First-principles data

According to HSE06, substitutional Gd on the Pa site in PaO$_2$ (protactinium(IV) oxide) (#225) (1 of 8 replaced) has a DOS within ~0.4 eV of E$_F$ of 0.004 states/eV per atom, a total magnetization of the cell of 1 Bohr magnetons and a maximum local spin moment of 6.913 Bohr magnetons.
According to PBEsol, CrMo$_3$Ru$_2$ (#166) has a DOS within ~0.4 eV of E$_F$ of 0.767 states/eV per atom, a Voigt–Reuss–Hill shear modulus of 113.2 GPa, a Hill Young's modulus E$_H$ of 297.5 GPa, a highest Gamma-point phonon wavenumber of the calculated cell of 398.1 cm^-1, an energy of mixing ΔE$_{mix}$ (reference states: Cr$_2$Ru and Mo$_2$Ru, both in space group Fd$\bar{3}$m) of 17.75 meV atom⁻¹ and a Poisson's ratio ν$_H$ in the Hill approximation of 0.315.
According to r2SCAN, Ta$_{10}$CoCu (#12) has a DOS within ~0.4 eV of E$_F$ of 0.684 states/eV per atom, a spin polarization P close to the Fermi level of 0.50 %, a highest Gamma-point phonon wavenumber of the calculated cell of 206.8 cm^-1, a maximum local spin moment of 1.464 Bohr magnetons and an energy of mixing ΔE$_{mix}$ (reference states: Ta$_5$Cu and Ta$_5$Co, both in space group Cmmm) of -2.732 meV atom⁻¹.
According to HSE12s, In$_3$AlPNSb$_2$ (#6) has a DOS within ~0.4 eV of E$_F$ of 0.087 states/eV per atom.
At the HSE06 level, Nb$_4$N$_3$ (#69) shows a DOS within ~0.4 eV of E$_F$ of 0.305 states/eV per atom.
According to r2SCAN, YWC$_2$ (#62) has a DOS within ~0.4 eV of E$_F$ of 0.308 states/eV per atom.
At the AM05 level, CoV (#123) shows a DOS within ~0.4 eV of E$_F$ of 1.212 states/eV per atom.
At the SCAN level, Sn5Si10C (P3m1) shows a DOS within ~0.4 eV of E$_F$ of 0.145 states/eV per atom.
At the PBEsol level, La substituting for Tb in TbB6 (Pm-3m) (1 in 4) (remark: doubtful) shows a DOS within ~0.4 eV of E$_F$ of 0.732 states/eV per atom.
According to WC, a neutral vacant La site in La$_2$AuZnSi$_2$ (#187) (24-atom supercell) has a DOS within ~0.4 eV of E$_F$ of 0.529 states/eV per atom.
According to SG4, substitutional Cd on the Zn site (next to 2 Ga and 1 Zn) in Ba$_3$Zn$_4$Ga$_2$ (#12) (1 of 12 replaced) has a DOS within ~0.4 eV of E$_F$ of 0.817 states/eV per atom.
According to r2SCAN+D3(BJ)-ATM, Be$_5$NbO$_6$ (#12) (remark: doubtful: a missing or small moment may come from starting with too little spin, or none) has a DOS within ~0.4 eV of E$_F$ of 0.307 states/eV per atom.
According to WC, Ta$_4$W$_2$TiAl (#123) (superlattice, 1/1 stacking) has a DOS within ~0.4 eV of E$_F$ of 0.903 states/eV per atom.
At the r2SCAN+SOC level, substitutional La on the Th site in Th$_2$Al$_2$C$_3$ (#58) (1 of 8 replaced) shows a DOS within ~0.4 eV of E$_F$ of 0.215 states/eV per atom.
At the rev-vdW-DF2 level, WNbSeTe$_3$ (#156) shows a DOS within ~0.4 eV of E$_F$ of 0.517 states/eV per atom.
According to MS2, TaNb$_2$Pt$_3$Al$_6$ (#65) has a DOS within ~0.4 eV of E$_F$ of 0.441 states/eV per atom.